Computed values

rVV10 predicts that hexagonal CrH (space group P63/mmc) has a volume of the unit cell of 27.32 Å³, a number of formula units Z of 2 and a volume per atom of 6.830 Å³.
GGA-PBEsol gives HfLu4N4 (space group I4/m) a volume of the unit cell (18 atoms) of 254.6 Å³.
r2SCAN+rVV10 gives GaRbS6Sn2 (space group P1) a volume of the unit cell of 264.3 Å³ and a number of formula units Z of 1.
vdW-DF-cx gives InGaN2 (space group P3m1) a volume of the unit cell of 53.94 Å³, a number of formula units Z of 1 and a volume per atom of 13.48 Å³.
r2SCAN+rVV10 predicts that Se3Zr (space group Cmcm) has a volume of the unit cell (16 atoms) of 391.4 Å³ and a volume per atom of 24.46 Å³.
r2SCAN+U predicts that Mn2O6ScW (space group P1) has a volume of the unit cell of 116.7 Å³ and a number of formula units Z of 1.
r2SCAN meta-GGA predicts that MnN4PrZn3 (space group C2/m) has a volume of the unit cell of 905.8 Å³ and a number of formula units Z of 8.
r2SCAN+rVV10 predicts that ordered Cd0.2Zn0.8Se (space group R3m) has a volume of the unit cell (hexagonal axes) of 706.2 Å³ and a number of atoms in the cell of 30.
HSE06 hybrid DFT gives FeGa2 (space group Fddd) a volume of the unit cell of 305.6 Å³, a number of formula units Z of 8 and a volume per atom of 12.73 Å³.
PET-MAD-S 1.6 (machine-learned potential) gives Ru3Al5 (space group Pmm2) a volume of the unit cell of 113.7 Å³ and a number of atoms in the cell of 8.
r2SCAN meta-GGA predicts that Ru4NiCu3Al8 (space group Amm2) has a volume of the unit cell (Z = 2) of 415.4 Å³.
r2SCAN meta-GGA predicts that AlAsGa2Te3 (space group P1) has a volume of the unit cell (7 atoms) of 203.8 Å³.